Formula & Symmetry & Theory & Result \\
\hline
Mg3Mn2Al18 & Fd-3m & r²SCAN & S_vib(50 K) 23 J/(mol K); S_vib(100 K) 129 J/(mol K); S_vib(200 K) 382 J/(mol K); S_vib(298 K) 575 J/(mol K); S_vib(600 K) 952 J/(mol K); S_vib(1000 K) 1240 J/(mol K) \\
CoNiCu₃ & Imm2 & PBEsol+DMFT & electronic specific-heat coefficient γ 53.75 mJ/(mol K²) \\